Computed values

At the r²SCAN level, V5W4Zn (space group No. 123) (remark: metallic, and in good metals electrons carry most of the heat) shows a ratio of bulk to shear moduli (K/G) of 3.17, a speed of longitudinal sound waves of 4.93 km s⁻¹, a transverse sound velocity of 2.32 km s⁻¹, a mean sound velocity vm of 2.62 km s⁻¹, a Debye temperature (ΘD) of 321 K and a minimum lattice thermal conductivity κ_min of 0.90 W/(m·K). At the r²SCAN level, Ta4AuZnC2 (space group No. 187) shows a DOS at EF with SOC of 0.43 per eV per atom.